Calculated properties

| Crystal | Symmetry | Method | Remark | Result |
|---|---|---|---|---|
| TmNiSb | F-43m | r2SCAN | signs depend on the cell's orientation | linear EO (Pockels) coefficient r41 2.24 pm/V |
| MgCdZn2O4 | I-42m | r2SCAN | signs depend on the cell's orientation | linear EO (Pockels) coefficient r41 3.17 pm/V; linear EO (Pockels) coefficient r63 3.05 pm/V |
| ordered ZnTe0.5Se0.5 | Cm | r²SCAN and r²SCAN+rVV10 | signs depend on the cell's orientation | linear EO (Pockels) coefficient r51 -1.24 pm/V; linear EO (Pockels) coefficient r21 1.18 pm/V; linear EO (Pockels) coefficient r62 1.18 pm/V; linear EO (Pockels) coefficient r13 -1.15 pm/V |
| C2H4AgN5O5 | Cc | r²SCAN and r²SCAN+rVV10 | signs depend on the cell's orientation | linear EO (Pockels) coefficient r23 0.56 pm/V; linear EO (Pockels) coefficient r62 0.38 pm/V; linear EO (Pockels) coefficient r21 -0.35 pm/V; linear EO (Pockels) coefficient r13 -0.14 pm/V |
| melilite-type Ba2MgGe2O7 | - | r2SCAN | signs depend on the cell's orientation | linear EO (Pockels) coefficient r41 0.35 pm/V; linear EO (Pockels) coefficient r63 -0.01 pm/V |
| Au2In2Se3S | C2 | r²SCAN and r²SCAN+rVV10 | signs depend on the cell's orientation | linear EO (Pockels) coefficient r22 -1.25 pm/V; linear EO (Pockels) coefficient r32 1.21 pm/V |
| Ba2LaAlS5 | Cmc2_1 | r²SCAN and r²SCAN+rVV10 | signs depend on the cell's orientation | linear EO (Pockels) coefficient r23 -1.80 pm/V; linear EO (Pockels) coefficient r42 -1.55 pm/V; linear EO (Pockels) coefficient r33 -0.86 pm/V; linear EO (Pockels) coefficient r13 0.48 pm/V; linear EO (Pockels) coefficient r51 0.45 pm/V |
| BiCuPtS3 | P212121 | r2SCAN | signs depend on the cell's orientation | linear EO (Pockels) coefficient r63 3.76 pm/V; linear EO (Pockels) coefficient r52 2.61 pm/V; linear EO (Pockels) coefficient r41 1.69 pm/V |
| TiRhAs | F-43m | r2SCAN | signs depend on the cell's orientation | linear EO (Pockels) coefficient r41 -0.54 pm/V |
| LaCoTeO6 | P312 | r²SCAN and r²SCAN+U | signs depend on the cell's orientation | linear EO (Pockels) coefficient r22 -0.84 pm/V; linear EO (Pockels) coefficient r41 -0.28 pm/V |
| potassium octafluorotantalate | P6_3mc | r2SCAN | signs depend on the cell's orientation | linear EO (Pockels) coefficient r33 -0.18 pm/V; linear EO (Pockels) coefficient r51 -0.08 pm/V; linear EO (Pockels) coefficient r13 0.04 pm/V |
| MgCdTe2 | Pm | r²SCAN and r²SCAN+rVV10 | signs depend on the cell's orientation | linear EO (Pockels) coefficient r33 -4.12 pm/V; linear EO (Pockels) coefficient r62 -2.41 pm/V; linear EO (Pockels) coefficient r21 -2.22 pm/V; linear EO (Pockels) coefficient r42 2.07 pm/V; linear EO (Pockels) coefficient r23 1.95 pm/V; linear EO (Pockels) coefficient r11 1.03 pm/V |
| Cu2Al2Te3Se | C2 | r²SCAN and r²SCAN+rVV10 | signs depend on the cell's orientation | linear EO (Pockels) coefficient r43 -1.51 pm/V; linear EO (Pockels) coefficient r32 -1.46 pm/V; linear EO (Pockels) coefficient r63 -1.35 pm/V; linear EO (Pockels) coefficient r52 -1.28 pm/V; linear EO (Pockels) coefficient r41 -1.23 pm/V; linear EO (Pockels) coefficient r12 1.04 pm/V |
| ZnGa2Se3S | P1 | r2SCAN | signs depend on the cell's orientation | linear EO (Pockels) coefficient r11 0.12 pm/V; linear EO (Pockels) coefficient r12 -0.10 pm/V; linear EO (Pockels) coefficient r61 -0.10 pm/V; linear EO (Pockels) coefficient r33 0.07 pm/V; linear EO (Pockels) coefficient r21 -0.02 pm/V; linear EO (Pockels) coefficient r62 0.00 pm/V |
| ZnIn2TiO6 | R3 | r2SCAN | signs depend on the cell's orientation | linear EO (Pockels) coefficient r33 15.1 pm/V; linear EO (Pockels) coefficient r13 6.35 pm/V; linear EO (Pockels) coefficient r51 2.85 pm/V; linear EO (Pockels) coefficient r11 -2.53 pm/V; linear EO (Pockels) coefficient r22 -0.41 pm/V; linear EO (Pockels) coefficient r41 0.30 pm/V |
| LaVN3 | P1 | r2SCAN | signs depend on the cell's orientation | linear EO (Pockels) coefficient r33 -8.94 pm/V; linear EO (Pockels) coefficient r51 -4.29 pm/V; linear EO (Pockels) coefficient r11 3.44 pm/V; linear EO (Pockels) coefficient r13 -3.21 pm/V; linear EO (Pockels) coefficient r22 2.99 pm/V; linear EO (Pockels) coefficient r32 -2.08 pm/V |
| Ca3Ga4O9 | Cmm2 | r2SCAN | signs depend on the cell's orientation | linear EO (Pockels) coefficient r33 -1.00 pm/V; linear EO (Pockels) coefficient r51 0.60 pm/V; linear EO (Pockels) coefficient r13 -0.41 pm/V; linear EO (Pockels) coefficient r23 -0.05 pm/V; linear EO (Pockels) coefficient r42 -0.02 pm/V |
| KZn4Sb3O12 | R3 | r2SCAN | signs depend on the cell's orientation | linear EO (Pockels) coefficient r33 -0.27 pm/V; linear EO (Pockels) coefficient r11 -0.20 pm/V; linear EO (Pockels) coefficient r13 0.12 pm/V; linear EO (Pockels) coefficient r41 -0.12 pm/V; linear EO (Pockels) coefficient r22 0.10 pm/V; linear EO (Pockels) coefficient r51 0.05 pm/V |
| Zn2Ga2O5 | R3m | r2SCAN | signs depend on the cell's orientation | linear EO (Pockels) coefficient r33 0.17 pm/V; linear EO (Pockels) coefficient r22 0.09 pm/V; linear EO (Pockels) coefficient r13 -0.04 pm/V; linear EO (Pockels) coefficient r51 -0.01 pm/V |
| LuGaO3 | P6_3cm | r2SCAN | signs depend on the cell's orientation | linear EO (Pockels) coefficient r33 -0.83 pm/V; linear EO (Pockels) coefficient r51 0.43 pm/V; linear EO (Pockels) coefficient r13 0.11 pm/V |
| α-zinc borate phosphate | - | r2SCAN | signs depend on the cell's orientation | linear EO (Pockels) coefficient r21 0.32 pm/V; linear EO (Pockels) coefficient r42 0.25 pm/V; linear EO (Pockels) coefficient r13 -0.08 pm/V; linear EO (Pockels) coefficient r51 0.04 pm/V |
| BiTiNbO6 | P1 | r2SCAN | signs depend on the cell's orientation | linear EO (Pockels) coefficient r12 2.23 pm/V; linear EO (Pockels) coefficient r51 -2.01 pm/V; linear EO (Pockels) coefficient r52 1.99 pm/V; linear EO (Pockels) coefficient r62 -1.68 pm/V; linear EO (Pockels) coefficient r43 1.38 pm/V; linear EO (Pockels) coefficient r53 1.10 pm/V |